compound	symmetry	system	method	wavenumber of the lowest-lying optical phonon at the Brillouin zone centre (negative if imaginary) [cm-1]
Al2NP	#156	-	DFT (PBEsol)	74.89
SnPb2SSe2	#164	ε_biax = -2% in the (10-10) plane	r2SCAN meta-GGA	-34.53